DFT-r2SCAN predicts that Cu₁₀HfSr [Pmmm, orthorhombic] has a volume-normalized absorption cross section of a small nanosphere in water (400–700 nm) of 25 μm²/μm³ and a volume-normalized absorption cross section of a small nanosphere in water (700–1350 nm) of 3.7 μm²/μm³.

PET-OMAD-S (machine-learned potential) predicts that ordered PbS₀.₂₅Te₀.₇₅ [R-3m, rhombohedral] has a mean atomic volume of 31 Å^3/atom.

In experiments on Tl2HgSnSe4 (I-42m), the density is 7.7871 g/cm³ (tetragonal, X-ray density). r²SCAN+rVV10 gives Tl2HgSnSe4 [I-42m] a mass density of 7.76 g/cm^3, an E_compound − E_competing phases of -14 meV per atom and a cohesive energy (E_coh) of 2.90 eV/atom.

DFT-r2SCAN gives the 119Sn Mössbauer parameters of Sn₄AlAg₃Ba₂ [P-4m2, tetragonal] an average isomer shift relative to CaSnO₃ or SnO₂ of 2.06 mm/s.

mBEEF gives Cd₆SiO₈ [Fm-3m, cubic] (at p = 2 GPa) a mean atomic volume of 13 Å^3/atom.

MACE-MPA-0 (machine-learned potential) gives PtCuGaAl [F-43m] a heat of formation of -0.5 eV/atom.

HSE06+SOC gives p-type carriers in bismuth tungsten oxide (Bi₂WO₆) [P4₂/mnm, tetragonal] a peak thermoelectric power factor per relaxation time at 300 K of 13 ×10¹⁰ W/(m K² s), a peak thermoelectric power factor per relaxation time at 600 K of 37 ×10¹⁰ W/(m K² s) and a peak thermoelectric power factor per relaxation time at 900 K of 60 ×10¹⁰ W/(m K² s).

DFT-r2SCAN predicts that BaKSbO₄ [I4mm, tetragonal] has a ⟨q_Bader⟩(K) of 0.83 e, a ⟨q_Bader⟩(Ba) of 1.58 e, a ⟨q_Bader⟩(Sb) of 3.02 e and a ⟨q_Bader⟩(O) of -1.36 e.

DFT-r2SCAN gives CrB-type ZrAl [Cmcm] a mean atomic volume of 20 Å^3/atom.

DFT-r2SCAN predicts that Co₃Zr₂ [Cmce, orthorhombic] has a mass density of 7.78 g/cm^3.

r²SCAN+U and HSE06 gives Mg₃Fe₃P₄O₁₆ [P1, triclinic] (remark: signs depend on the cell's orientation) a piezoelectric coefficient d31 of 0.1 pC/N, a piezoelectric coefficient d32 of -0.1 pC/N, a piezoelectric coefficient d33 of -0.2 pC/N, a piezoelectric coefficient d34 of 0.1 pC/N, a piezoelectric coefficient d35 of 0.4 pC/N and a piezoelectric coefficient d36 of -0.1 pC/N.

DFT-r2SCAN gives PtLa [Pnma, orthorhombic] an unscreened Drude plasma energy of 3.69 eV, a minimum unscreened plasma energy over polarizations of 3.09 eV, a lowest plasmon excitation energy of 11.62 eV, an opaque-surface solar absorptance α_sol of 47 %, a daylight transmittance of a 10 nm film of 28 % and a hyperbolic spectral bandwidth Δ(ħω) of 0.00 eV.

PET-OMat-S (machine-learned potential) gives Mn2NiPd [P4/nmm] (remark: not the ground state; without LO-TO splitting) a highest Γ-point phonon frequency of 301 cm⁻¹.

r²SCAN+U predicts that MoNaRbF₆ [P-31c, trigonal] has an EFG tensor eigenvalue V_zz for F of 7.45 ×10²¹ V/m² and a fluorine electric field gradient (EFG) asymmetry parameter of 0.49.

HSE06+SOC gives TeSe₄ [Cc, monoclinic] a σ/τ at zero doping and T = 600 K of 0.00030 ×10¹⁸ per Ω m s and a σ/τ at zero doping and T = 900 K of 0.016 ×10¹⁸ per Ω m s.

DFT-HSE06 gives Cd substituting for Sc in wolframite-type ScTaO4 [P2/c] (1 in 4) a total magnetization of the cell of 1 Bohr magnetons and a max. atomic spin moment m_s of 0.233 Bohr magnetons.